{"compound": "ZrMnIr", "space_group": "Imma", "system": "(011)-oriented surface, terminated by 0.75 Zr (out of Zr) over Ir and, on the other side, terminated by 0.25 Zr (out of Zr) over Mn2Ir", "method": "r2SCAN meta-GGA", "mean surface energy [J/m²]": 2.37, "mean tensile surface stress averaged over directions [N/m]": 1.4}
{"compound": "LuNi2Si2", "space_group": "I4/mmm", "system": "(101) surface, ending in Ni over Si and, on the other side, ending in Lu over Ni", "method": "r2SCAN meta-GGA", "mean surface energy [J/m²]": 2.05, "mean tensile surface stress averaged over directions [N/m]": 0.6}
{"compound": "Mn2Ge", "space_group": "P63/mmc", "system": "(10-10)-oriented surface, terminated by MnGe over 2 Mn", "method": "r2SCAN meta-GGA", "mean surface energy [J/m²]": 1.26, "mean tensile surface stress averaged over directions [N/m]": 2.4}
{"compound": "Y3VO7", "space_group": "C2221", "system": "(001)-oriented surface, terminated by O over O and YV and, on the other side, terminated by Y over 3 O", "method": "r2SCAN meta-GGA", "mean surface energy [J/m²]": 1.27, "filled surface states above valence top [eV]": 0.36, "mean tensile surface stress averaged over directions [N/m]": 1.2}
{"compound": "Ti3Rh2In3", "space_group": "P-62m", "system": "(10-10)-oriented surface, terminated by TiIn over In and, on the other side, terminated by In over Rh", "method": "r2SCAN meta-GGA", "mean surface energy [J/m²]": 1.52, "mean tensile surface stress averaged over directions [N/m]": 1.4}
{"compound": "In2SnSe", "space_group": "I-42d", "system": "(101) surface, ending in half a plane of In over Se, In and Se and, on the other side, ending in half a plane of In over Sn, In and Sn", "method": "r2SCAN+rVV10", "mean surface energy [J/m²]": 0.58, "mean tensile surface stress averaged over directions [N/m]": 0.7}
{"compound": "ordered Ba0.5Sr0.5CuO2", "space_group": "Amm2", "system": "(100)-oriented surface, terminated by SrCuO2 over BaCuO2 and, on the other side, terminated by BaCuO2 over SrCuO2", "method": "r2SCAN meta-GGA", "mean surface energy [J/m²]": 0.87, "empty surface states below conduction bottom [eV]": 0.30, "mean tensile surface stress averaged over directions [N/m]": 1.6}
{"compound": "La5Sn3", "space_group": "P63/mcm", "system": "(0001)-oriented surface, terminated by 2 La over La3Sn3 and, on the other side, terminated by La3Sn3 over 2 La", "method": "r2SCAN meta-GGA", "mean surface energy [J/m²]": 0.76, "mean tensile surface stress averaged over directions [N/m]": 0.3}
{"compound": "CuAuSn", "space_group": "I4/mmm", "system": "(110)-oriented surface, terminated by Cu over AuSn and, on the other side, terminated by AuSn over Cu", "method": "r2SCAN meta-GGA", "mean surface energy [J/m²]": 0.82, "mean tensile surface stress averaged over directions [N/m]": 0.4}
{"compound": "Fe7Al12", "space_group": "P-1", "system": "(001)-oriented surface, terminated by Al over Al and Fe", "method": "r2SCAN meta-GGA", "mean surface energy [J/m²]": 1.83, "mean tensile surface stress averaged over directions [N/m]": 1.4}
{"compound": "TbCu4In", "space_group": "F-43m", "system": "(110)-oriented surface, terminated by 2 Cu over TbCu2In and, on the other side, terminated by TbCu2In over 2 Cu", "method": "r2SCAN meta-GGA", "mean surface energy [J/m²]": 1.60, "mean tensile surface stress averaged over directions [N/m]": 1.2}